Simulation summary

compound & symmetry & system & method & result & measured \\
\hline
Re3S4Br & P21/c & - & HSE06 & calculated smallest direct gap 2.50 eV; calculated band gap with SOC 2.40 eV; calculated SOC-corrected minimum direct gap 2.42 eV & Re3S4Br (phase not stated): optical gap 1.7 eV (single crystal, probably indirect transition, p-type, in 0.5 M H2SO4, photocurrent action spectrum) \\
Pt0.746Co0.254 & Fm-3m & random solid solution & r²SCAN & average magnitude of the local Pt spin moment (atomic spheres) 0.33 Bohr magnetons; average magnitude of the local Co spin moment (atomic spheres) 2.26 Bohr magnetons & - \\
CsBe2GaCl6 & C2/c & - & r2SCAN+rVV10 & principal EFG component V_zz at the Cs site -1.14 ×10²¹ V/m²; EFG asymmetry parameter η at the Cs site 0.56; magnitude of the Cs quadrupole coupling constant 0.095 MHz; highest Cs NQR frequency 0.020 MHz; principal EFG component V_zz at the Be site 0.98 ×10²¹ V/m²; EFG asymmetry parameter η at the Be site 0.13 & - \\
InAlPSb & P3m1 & - & PET-OMat-S (machine-learned potential) & formation enthalpy -0.15 eV per atom & - \\
strontium zinc oxide & Pnma & N_{O} center, 4c lattice site at (0.26, 0.25, 0.46) in reduced coordinates & HSE06 & transition level ε(+/0) measured from the VBM 0.68 eV; transition level ε(+/0) measured down from the CBM 3.17 eV; transition level ε(0/-) measured from the VBM 2.09 eV; transition level ε(0/-) measured down from the CBM 1.75 eV & - \\
SrGaGe2 & P-3m1 & - & r²SCAN & electron occupation of the 4p subshell per germanium atom 3.2; occupied Ge 4p band center relative to the Fermi level -2.98 eV & - \\
HfNiSb & F-43m & Sb-121 Moessbauer spectrometry & r²SCAN & chemical isomer shift of antimony with respect to InSb 3.01 mm/s; Sb quadrupole coupling constant 0.00 mm/s & - \\
Ag2MgSnS4 & P-42m & (001) surface, ending in half a plane of Ag over 2 S, from the bulk band edges & HSE06 & E_vac − E_CBM 4.23 eV & - \\